r²SCAN+rVV10 predicts that Li4CuGa2SbS8 (space group Pmn21) has a unit cell volume (32 atoms) of 642.6 Å³ and a volume per atom of 20.08 Å³.
r2SCAN meta-GGA predicts that tetragonal Sc₅Ga₃ (space group I4/mcm) has a unit cell volume of 666.2 Å³, a number of atoms in the cell of 32 and a volume per atom of 20.82 Å³.
r²SCAN+rVV10 gives trigonal GaAlSi₂As₂ (space group P3m1) a unit cell volume of 261.0 Å³ and a number of atoms in the cell of 12.
MACE-MPA-0 (machine-learned potential) predicts that tetragonal LaCoSb₂ (space group P4/nmm) has a unit cell volume (8 atoms) of 197.7 Å³.